Computed values

VNbC (space group #122) / GGA-PBEsol / lowest optical phonon at the zone centre (negative if imaginary) -61.77 cm⁻¹
Ru3Cu2Al5 (space group P2/m) / r²SCAN / volume 13.1 Å³ per atom
Au6PdMg5 (space group #71) / r²SCAN / field gradient Vzz (Pd) 1.15 ×10²¹ V/m² / field gradient's asymmetry (Pd) 0.66 / quadrupole coupling size (Pd) 18.3 MHz / highest NQR line (Pd) 5.12 MHz
V7OsAg8F48 (space group #148) / r²SCAN / shear modulus 8 GPa / Young's modulus 20 GPa
B2AsP (space group #115), 3 + 3 superlattice / GGA-PBEsol / mean electron mass 0.33 electron masses
glassy Si-La-O-N (cation ratio Si:La = 76:24, N/(N+O) = 0.48) / r2SCAN+rVV10 (remark: a learned potential made the glass) / harmonic heat capacity (500 K) 0.655 J/(g K) / harmonic heat capacity (600 K) 0.694 J/(g K)
GaAg2Sr8 (space group #8) / r²SCAN / magnetisation 0.001 T / spin polarisation at Fermi level -34 %
CdAg2SiS4 (space group #121) / HSE / net moment 0.00 μB per atom
NbAuF6 (space group #225) / HSE / calculated band gap 4.01 eV
IrIBr6 (space group C2/m) / r2SCAN+rVV10 / resistivity times mean free path along worst axis 101 ×10⁻¹⁶ Ω m²
CaAu2Ga2 (space group I4/mmm) / r²SCAN / mean Bader charge (Ca) 1.47 e / mean Bader charge (Au) -1.17 e / mean Bader charge (Ga) 0.43 e
SrCa2Au2 (space group P4/mbm) / r²SCAN / states at the Fermi level per eV per atom of its element (Sr 4d) 1.12 / states at the Fermi level per eV per atom of its element (Ca 3d) 0.55 / states at the Fermi level per eV per atom of its element (Au 5d) 0.053